r²SCAN+U shifted to the HSE06 gap run on Cl4CuLiMn in Imma finished: long-wavelength refractive index = 1.83, ε_∞ = 3.35, real part of the complex refractive index at 589 nm = 1.87, long-wavelength birefringence = 0.011, birefringence at a wavelength of 589 nm = 0.015, Abbe coefficient = 33
r²SCAN+U shifted to the HSE06 gap run on titanium monoxide (TiO) in P1 finished: long-wavelength refractive index = 3.67, ε_∞ = 13.5, real part of the complex refractive index at 589 nm = 3.65, long-wavelength birefringence = 0.271, birefringence at a wavelength of 589 nm = 1.206, energy at which direct absorption first reaches 1 per micrometre = 1.07 eV [measured: TiO (Fm-3m): refractive index 2.1 (at 550 nm, sputtered film)]
r²SCAN shifted to the HSE06 gap run on cesium molybdenyl iodate (CsMoO3(IO3)) in Pna2_1 finished: long-wavelength refractive index = 2.02, ε_∞ = 4.06, real part of the complex refractive index at 589 nm = 2.08, long-wavelength birefringence = 0.078, birefringence at a wavelength of 589 nm = 0.087, Abbe coefficient = 21
r²SCAN+rVV10 shifted to the HSE06 gap run on Br2Cs3I3Na2 in I4/mmm finished: long-wavelength refractive index = 1.69, ε_∞ = 2.86, real part of the complex refractive index at 589 nm = 1.73, long-wavelength birefringence = 0.002, birefringence at a wavelength of 589 nm = 0.001, Abbe coefficient = 28
r²SCAN+rVV10 shifted to the HSE06 gap run on C12H10Br4 in P-1 finished: long-wavelength refractive index = 1.84, ε_∞ = 3.38, real part of the complex refractive index at 589 nm = 1.88, long-wavelength birefringence = 0.216, birefringence at a wavelength of 589 nm = 0.243, Abbe coefficient = 28
r²SCAN shifted to the HSE06 gap run on LiZnP3O9 in P212121 finished: long-wavelength refractive index = 1.62, ε_∞ = 2.63, real part of the complex refractive index at 589 nm = 1.63, long-wavelength birefringence = 0.003, birefringence at a wavelength of 589 nm = 0.003, Abbe coefficient = 85
r²SCAN+U+rVV10 shifted to the HSE06 gap run on Cl5I2K3Mn2 in I4/mmm finished: long-wavelength refractive index = 1.79, ε_∞ = 3.22, real part of the complex refractive index at 589 nm = 1.83, long-wavelength birefringence = 0.038, birefringence at a wavelength of 589 nm = 0.045, Abbe coefficient = 31
r²SCAN+U shifted to the HSE06 gap run on NiO2Zn in R-3m finished: long-wavelength refractive index = 2.12, ε_∞ = 4.49, real part of the complex refractive index at 589 nm = 2.18, long-wavelength birefringence = 0.012, birefringence at a wavelength of 589 nm = 0.015, Abbe coefficient = 27
r²SCAN shifted to the HSE06 gap run on pyrargyrite (silver thioantimonite) finished: long-wavelength refractive index = 2.76, ε_∞ = 7.61, real part of the complex refractive index at 589 nm = 3.09, long-wavelength birefringence = 0.134, birefringence at a wavelength of 589 nm = 0.210, energy at which direct absorption first reaches 1 per micrometre = 2.50 eV [measured: refractive index 3.1 (pyrargyrite, at 589 nm), size of the birefringence 0.2 (pyrargyrite, at 589 nm, uniaxial negative)]
r²SCAN+U+rVV10 shifted to the HSE06 gap run on Cs5FeO4 in P2_1/c finished: long-wavelength refractive index = 1.89, ε_∞ = 3.55, real part of the complex refractive index at 589 nm = 1.95, long-wavelength birefringence = 0.048, birefringence at a wavelength of 589 nm = 0.063, Abbe coefficient = 18
r²SCAN+rVV10 shifted to the HSE06 gap run on C9H11Cl3N6Pt in P2_1/m finished: long-wavelength refractive index = 1.83, ε_∞ = 3.35, real part of the complex refractive index at 589 nm = 1.87, long-wavelength birefringence = 0.121, birefringence at a wavelength of 589 nm = 0.131, Abbe coefficient = 25
r²SCAN shifted to the HSE06 gap run on Cr2MnSe4 in C2/m finished: long-wavelength refractive index = 3.26, ε_∞ = 10.6, real part of the complex refractive index at 589 nm = 4.21, long-wavelength birefringence = 0.174, birefringence at a wavelength of 589 nm = 0.660, energy at which direct absorption first reaches 1 per micrometre = 1.71 eV
r²SCAN+rVV10 shifted to the HSE06 gap run on NH4CuPO4·H2O in P2_1/c finished: long-wavelength refractive index = 1.62, ε_∞ = 2.62, real part of the complex refractive index at 589 nm = 1.64, long-wavelength birefringence = 0.034, birefringence at a wavelength of 589 nm = 0.039, Abbe coefficient = 47
r²SCAN+rVV10 shifted to the HSE06 gap run on C6H4AgN3O3 in P-1 finished: long-wavelength refractive index = 1.92, ε_∞ = 3.68, real part of the complex refractive index at 589 nm = 1.99, long-wavelength birefringence = 0.386, birefringence at a wavelength of 589 nm = 0.444, Abbe coefficient = 15
r²SCAN shifted to the HSE06 gap run on Cu2CdSiSe4 in Pmn21 finished: long-wavelength refractive index = 2.70, ε_∞ = 7.28, real part of the complex refractive index at 589 nm = 2.95, long-wavelength birefringence = 0.064, birefringence at a wavelength of 589 nm = 0.139, energy at which direct absorption first reaches 1 per micrometre = 1.71 eV
r²SCAN+rVV10 shifted to the HSE06 gap run on C4H4O3N2 in P-1 finished: long-wavelength refractive index = 1.81, ε_∞ = 3.29, real part of the complex refractive index at 589 nm = 1.88, long-wavelength birefringence = 0.616, birefringence at a wavelength of 589 nm = 0.717, Abbe coefficient = 15